DFT results

AuCr3 (space group Pm-3n, No. 223) was studied in PBEsol+DMFT, where its electronic heat capacity coefficient equals 16.040 mJ/(mol K²).
I3La3P (space group I4132, No. 214) was studied in r2SCAN+rVV10, harmonic, where its r2SCAN ratio of the top to the bottom of the first phonon gap (1 if gapless) equals 1.84, its zero-point vibrational energy (ZPVE) from the r2SCAN meta-GGA equals 21.8 meV/atom and its S_vib(298 K, r2SCAN) equals 305.2 J/(mol K).
Within PBEsol+DMFT, As2Cr3Hf3P (space group P-6, No. 174) is found to have an electronic heat capacity coefficient of 22.806 mJ/(mol K²).
La4Sb3Te (space group I4/mmm) was studied in r2SCAN+rVV10, where its E_above_hull equals 0.0 meV/atom, its cohesive energy of the solid equals 5.12 eV atom⁻¹, its N(EF) equals 0.29 per eV per atom, its γ_bare equals 5.36 mJ/(mol K²), its crystallographic density Dx equals 6.31 g/cm3 and its formation enthalpy with spin-orbit coupling equals -1.642 eV atom⁻¹.
Within r²SCAN, Ge2PdSr (space group Cmcm, No. 63) is found to have an E_above_hull of 18 meV/atom, a cohesive energy of the solid of 4.08 eV atom⁻¹, a N(EF) of 0.44 per eV per atom, a γ_bare of 4.20 mJ/(mol K²) and a crystallographic density Dx of 6.48 g/cm3.
Within PBEsol+DMFT, zircon-type CrNdO4(110) (5.1 Å thin film) is found to have an electronic heat capacity coefficient of 35.742 mJ/(mol K²).
Within PET-OMAD-S (machine-learned potential), LiNaSe (space group P4/nmm, No. 129) is found to have an absolute entropy at 298.15 K of 94.86 J/(mol K).
AlNi2 (space group I4/mcm, No. 140) was studied in PBEsol+DMFT, where its electronic heat capacity coefficient equals 6.090 mJ/(mol K²).
Within r²SCAN, MgVRh2 (space group P4/mmm) is found to have an E_above_hull of 12 meV/atom, a cohesive energy of the solid of 4.83 eV atom⁻¹, a N(EF) of 0.58 per eV per atom, a γ_bare of 5.44 mJ/(mol K²) and a crystallographic density Dx of 8.24 g/cm3.
BF7S (space group R3, No. 146) was studied in r2SCAN+rVV10, harmonic, where its r2SCAN ratio of the top to the bottom of the first phonon gap (1 if gapless) equals 1.62, its zero-point vibrational energy (ZPVE) from the r2SCAN meta-GGA equals 79.0 meV/atom and its S_vib(298 K, r2SCAN) equals 216.0 J/(mol K).
Within r²SCAN, CNbTi2 (space group C2/m, No. 12) is found to have an E_above_hull of 80 meV/atom, a cohesive energy of the solid of 6.34 eV atom⁻¹, a N(EF) of 0.82 per eV per atom, a γ_bare of 7.76 mJ/(mol K²) and a crystallographic density Dx of 5.83 g/cm3.
Within r²SCAN, Ni2S2Tl (space group I4/mmm, No. 139) is found to have a vibrational entropy S_vib at T = 50 K of 40.0 J/(mol K), a vibrational entropy S_vib at T = 100 K of 83.5 J/(mol K), a vibrational entropy S_vib at T = 200 K of 149.5 J/(mol K), a vibrational entropy S_vib at T = 298 K of 195.0 J/(mol K), a vibrational entropy S_vib at T = 600 K of 279.0 J/(mol K) and a vibrational entropy S_vib at T = 1000 K of 342.0 J/(mol K).